Calculated properties

Crystal  Space group  Method  Result
tetragonal NbHfCrO$_{6}$  P4$_{2}$nm, no. 102  r2SCAN+U  √⟨u²⟩ per Cartesian component for Cr at 0 K 0.036 Å; √⟨u²⟩ per Cartesian component for Hf at 0 K 0.030 Å; √⟨u²⟩ per Cartesian component for Nb at 0 K 0.032 Å; √⟨u²⟩ per Cartesian component for O at 0 K 0.053 Å
weberite-type CrNiAg$_{2}$F$_{7}$  -  r2SCAN+U  √⟨u²⟩ per Cartesian component for Ag at 0 K 0.050 Å; √⟨u²⟩ per Cartesian component for Ni at 0 K 0.042 Å; √⟨u²⟩ per Cartesian component for Cr at 0 K 0.038 Å; √⟨u²⟩ per Cartesian component for F at 0 K 0.066 Å
ZnS2  Pa-3  r2SCAN  √⟨u²⟩ per Cartesian component for Zn at 0 K 0.051 Å; √⟨u²⟩ per Cartesian component for S at 0 K 0.049 Å
beta-AlLi$_{5}$O$_{4}$  -  r2SCAN  √⟨u²⟩ per Cartesian component for Li at 0 K 0.080 Å; √⟨u²⟩ per Cartesian component for Al at 0 K 0.044 Å; √⟨u²⟩ per Cartesian component for O at 0 K 0.056 Å